Crystal  Space group  Case  Theory  Remark  Result
Tm₃B₅O₁₂  #53  substitutional Mg impurity at the Tm site, 8i site at (0.14, -0.0, 0.31)  DD-RSH-CAM  further charges may be stable; 4f levels left out  (1-/0) level relative to the valence band maximum 2.13 eV; (1-/0) level's depth below the conduction band minimum 6.82 eV
CuAu-I ordered InGaAs₂  -  substitutional Si impurity at the Ga site neighboring a Ga vacancy defect, alloy with ordered site occupancy  r2SCAN  Si_Ga–v_Ga(-2) can rearrange into a lower defect; Si_Ga–v_Ga can rearrange into a lower defect  (2-/1-) level relative to the valence band maximum 0.24 eV
wurtzite AlN  #186  substitutional Si impurity at the Al site neighboring a substitutional Zn impurity at the Al site  r2SCAN  at or just beyond a band edge in HSE06  (2-/0) level relative to the valence band maximum 5.36 eV
MgCN₂  #166  N self-interstitial  r2SCAN with HSE06 band edges  -  (0/1+) level relative to the valence band maximum 0.32 eV; (0/1+) level's depth below the conduction band minimum 4.76 eV; (1-/0) level relative to the valence band maximum 2.46 eV; (1-/0) level's depth below the conduction band minimum 2.63 eV; (3-/1-) level relative to the valence band maximum 3.99 eV; (3-/1-) level's depth below the conduction band minimum 1.10 eV
MgP₄  #14  substitutional Ge impurity at the P site, 4e Wyckoff site, (x, y, z) = (0.4, 0.61, 0.1)  r2SCAN with HSE06 band edges  -  (1-/0) level relative to the valence band maximum 0.08 eV; (1-/0) level's depth below the conduction band minimum 1.12 eV
NiAs-type BaO  #194  substitutional Cl impurity at the O site  r2SCAN with HSE06 band edges  further charges may be stable  (0/1+) level relative to the valence band maximum 3.79 eV; (0/1+) level's depth below the conduction band minimum 0.02 eV
diamond cubic Si  Fd-3m  Ge on Si's site next to interstitial Co  r2SCAN  at or just beyond a band edge in HSE06  (0/1+) level relative to the valence band maximum 0.55 eV
Ca₃Al₂P₄  #15  Al self-interstitial  HSE06  -  (1-/0) level relative to the valence band maximum 1.77 eV; (1-/0) level's depth below the conduction band minimum 0.16 eV